Calculated properties

Q: What does HSE12 give for orthorhombic Pt2Pd2Hg (Immm)?
A: The unit cell volume (10 atoms) is 159.4 Å³ and the volume per atom is 15.94 Å³.

Task: estimate the PET-OMAD-S (machine-learned potential) result for Hf6CoBi2 (P-62m).
Answer: volume of the unit cell (9 atoms) 187.1 Å³ and volume per atom 20.79 Å³

Task: estimate the GGA-PBE result for cubic Ni2AuSn (Fm-3m).
Answer: unit-cell volume 238.9 Å³, number of atoms in the cell 16 and volume per atom 14.93 Å³

Q: What does GGA-PBE give for LiF (Fm-3m)?
A: The conventional cell volume is 68.60 Å³ and the number of formula units Z is 4.

Q: What does revPBE+D3 give for CdI2-type VCl2 (P-3m1)?
A: The volume of the unit cell (3 atoms) is 59.25 Å³.

Task: estimate the r2SCAN+U result for monoclinic Na2NiFeO4 (P2/c).
Answer: unit cell volume (16 atoms) 163.7 Å³

Q: What does GGA-PBEsol give for rhombohedral Ir3Zn2 (R-3m)?
A: The unit cell volume (hexagonal axes, Z = 3) is 206.3 Å³.

Task: estimate the GGA-PBE result for NbMoN2 (P63/mmc).
Answer: unit cell volume 83.60 Å³, number of atoms in the cell 8 and volume per atom 10.45 Å³

Task: estimate the LDA result for pyrite-type platinum pernitride.
Answer: unit cell volume 108.3 Å³ and number of formula units Z 4

Task: estimate the revTPSS result for monoclinic hexaindium heptasulfide (P21/m).
Answer: cell volume (Z = 2) 597.5 Å³ and volume per atom 22.98 Å³

Q: What does HSE give for R-niobium pentoxide (C2/m)?
A: The unit cell volume is 194.6 Å³ and the number of formula units Z is 2.

Q: What does r2SCAN+rVV10 give for monoclinic silicon (P21/m)?
A: The cell volume V (10 atoms) is 206.4 Å³.

Q: What does CHGNet 0.3.0 (machine-learned potential) give for MgMoF6 (P-31c)?
A: The unit cell volume is 221.6 Å³, the number of formula units Z is 2 and the volume per atom is 13.85 Å³.

Q: What does r²SCAN give for hexagonal PbSi4O9 (P-6c2)?
A: The cell volume is 335.8 Å³, the number of formula units Z is 2 and the volume per atom is 11.99 Å³.

Q: What does MACE-MPA-0+D3(BJ) (machine-learned potential) give for monoclinic C34H24Se2 (C2/c) (remark: doubtful: it relaxed to a cell whose proportions differ from the given one's by over 8%)?
A: The unit-cell volume is 2572 Å³ and the number of atoms in the cell is 240.

Q: What does OFR2 give for trigonal Al3PSb2 (P3m1)?
A: The unit cell volume is 156.3 Å³ and the number of formula units Z is 1.

Q: What does MEAM (force field) give for tetragonal Ca4Mg (P-421c)?
A: The volume of the unit cell is 399.4 Å³ and the number of atoms in the cell is 10.

Q: What does HSE give for tetragonal Y2As (P4/nmm)?
A: The unit cell volume is 148.3 Å³ and the number of formula units Z is 2.

Task: estimate the r²SCAN result for tetragonal MgTiIn2 (P4/mmm).
Answer: unit-cell volume (Z = 1) 82.96 Å³

Task: estimate the PET-OMAD-S (machine-learned potential) result for tetragonal Ti3Ta3C4N2 (P4mm).
Answer: cell volume V (Z = 1) 123.4 Å³

Q: What does r²SCAN give for stannite-type silver zinc tin sulfide?
A: The unit cell volume is 366.1 Å³, the number of formula units Z is 2 and the volume per atom is 22.88 Å³.

Task: estimate the r²SCAN result for Sc4BS3 (Cmmm).
Answer: conventional cell volume (16 atoms) 275.4 Å³

Q: What does vdW-DF-cx give for monoclinic InSb3Se2Te4 (Cm)?
A: The unit cell volume is 614.1 Å³ and the number of formula units Z is 2.

Q: What does r2SCAN+rVV10 give for tetragonal lanthanum titanium oxynitride (I4/mcm)?
A: The volume of the unit cell (20 atoms) is 242.0 Å³.

Task: estimate the r2SCAN+rVV10 result for Cd5Zn(SH)S5Cl (Pmn21).
Answer: cell volume V (Z = 2) 650.7 Å³ and volume per atom 23.24 Å³

Q: What does LDA give for MnPtPdNi (Pmmm)?
A: The unit cell volume (Z = 1) is 51.21 Å³.

Q: What does r²SCAN give for tetragonal Gd4O5 (P42mc)?
A: The cell volume V (Z = 4) is 636.5 Å³.

Task: estimate the r²SCAN result for orthorhombic MgZnSi (Pnma).
Answer: volume of the conventional unit cell 202.6 Å³ and number of formula units Z 4

Task: estimate the PET-OMat-S (machine-learned potential) result for tetragonal TaVRh2 (P4/mmm).
Answer: cell volume V (Z = 1) 59.16 Å³

Q: What does r²SCAN give for Mg3In2 (P-3m1)?
A: The unit cell volume is 125.8 Å³ and the number of formula units Z is 1.

Q: What does r²SCAN give for KH2PO4 (Fdd2)?
A: The cell volume V (Z = 8) is 773.1 Å³ and the volume per atom is 12.08 Å³.

Q: What does HSE give for orthorhombic Ga3SeP2 (Immm)?
A: The unit cell volume is 212.4 Å³ and the number of atoms in the cell is 12.